Computed values

Crystal, Symmetry, Case, Theory, Result
Ta4VMn5, P4/mmm, under biaxial strain of +1% in the (001) plane, GGA-PBEsol, theoretical E_g 0.00 eV
ScPt2In, P4/mmm, -, r²SCAN, volume-normalised absorption cross-section of a small spherical particle in water over 400–700 nm 14 μm²/μm³; volume-normalised absorption cross-section of a small spherical particle in water over 700–1350 nm 5.8 μm²/μm³